{"formula": "Ni3CoSi8", "sg": "Pm-3m", "xc": "MACE-MPA-0 (machine-learned potential)", "conventional cell volume (12 atoms) [Å³]": 159.2}
{"formula": "GaMg2Li", "sg": "Fm-3m", "xc": "MACE-MPA-0 (machine-learned potential)", "conventional cell volume [Å³]": 296.0, "number of atoms in the cell": 16}
{"formula": "Li2NaSb", "sg": "Fm-3m", "xc": "DFT-r2SCAN", "conventional cell volume [Å³]": 315.4, "number of formula units Z": 4}
{"formula": "CH2As4", "sg": "Pm", "xc": "vdW-DF3-opt1", "conventional cell volume [Å³]": 119.9, "number of atoms in the cell": 7, "volume per atom [Å³]": 17.13}
{"formula": "AgKTa2S6", "sg": "Cmmm", "xc": "DFT-r2SCAN", "conventional cell volume (Z = 2) [Å³]": 423.8}
{"formula": "Pd9SrAs2P3", "sg": "P6_3/mmc", "xc": "DFT-r2SCAN", "conventional cell volume [Å³]": 525.6, "number of formula units Z": 2}
{"formula": "PtRbO6I", "sg": "P-31c", "xc": "DFT-r2SCAN", "conventional cell volume (18 atoms) [Å³]": 298.6}
{"formula": "cubic InN", "xc": "DFT-PBEsol", "conventional cell volume [Å³]": 124.2, "number of atoms in the cell": 8, "volume per atom [Å³]": 15.52}
{"formula": "Ca4Nb2O9", "sg": "P21/c", "xc": "DFT-r2SCAN", "conventional cell volume (Z = 4) [Å³]": 766.8}
{"formula": "K4NaCl5", "sg": "I4/m", "xc": "MACE-MPA-0 (machine-learned potential)", "conventional cell volume (20 atoms) [Å³]": 619.0, "volume per atom [Å³]": 30.95}
{"formula": "Cu2NaS2", "sg": "I4/mmm", "xc": "DFT-r2SCAN", "conventional cell volume [Å³]": 173.9, "number of formula units Z": 2, "volume per atom [Å³]": 17.39}
{"formula": "ZnCaSi", "sg": "I4_1md", "xc": "DFT-r2SCAN", "conventional cell volume [Å³]": 252.9, "number of atoms in the cell": 12, "volume per atom [Å³]": 21.08}
{"formula": "Rh3Mo", "sg": "Pm-3m", "xc": "MACE-MPA-0 (machine-learned potential)", "conventional cell volume [Å³]": 57.61, "number of formula units Z": 1}
{"formula": "ZrN", "sg": "P6_3/mmc", "xc": "SevenNet-l3i5 (machine-learned potential)", "conventional cell volume [Å³]": 49.16, "number of formula units Z": 2}
{"formula": "OsMnF6", "sg": "P-1", "xc": "DFT-r2SCAN", "conventional cell volume (Z = 1) [Å³]": 107.0}
{"formula": "Bi3Pr4", "sg": "I-43d", "xc": "r2SCAN+rVV10", "conventional cell volume [Å³]": 918.1, "number of atoms in the cell": 28}